DFT results

RbCaPt4 (Cmmm) | r²SCAN | mass per unit volume 11.51 g/cm^3 | total density of states (TDOS) at E_F 0.41 per eV per atom
antifluorite Be₂B | PBE | mass per unit volume 2.01 g/cm^3 | energy above the convex hull of competing phases 56 meV per atom | E_coh per atom 4.53 eV/atom | total density of states (TDOS) at E_F 0.25 per eV per atom; vs expt.: density = 1.89 g/cm³ (cubic)
CsMnFeP₂ (Cmme) | r²SCAN+rVV10 | mass per unit volume 4.47 g/cm^3 | energy above the convex hull of competing phases -33 meV per atom | E_coh per atom 3.87 eV/atom
LaCdAl (Imma) | PBE | mass per unit volume 6.31 g/cm^3 | energy above the convex hull of competing phases 46 meV per atom | E_coh per atom 3.20 eV/atom | total density of states (TDOS) at E_F 0.60 per eV per atom
Sc₅Mg₃Rh₂Cd₂ (F4̄3m), no spin | r²SCAN | mass per unit volume 4.74 g/cm^3 | E_coh per atom 3.67 eV/atom | total density of states (TDOS) at E_F 0.685 per eV per atom
Tl₂HgSnS₄ (I4̄2m) | r²SCAN+rVV10 | mass per unit volume 6.98 g/cm^3 | E_coh per atom 3.09 eV/atom; vs expt.: density = 6.876 g/cm³ (tetragonal, calculated from X-ray cell)
TlCoO3 (Pnma) | r²SCAN | mass per unit volume 10.02 g/cm^3 | E_coh per atom 4.04 eV/atom
SrV₂O₆ (C2/m) | r²SCAN+rVV10 | mass per unit volume 3.62 g/cm^3 | energy above the convex hull of competing phases 41 meV per atom | E_coh per atom 6.04 eV/atom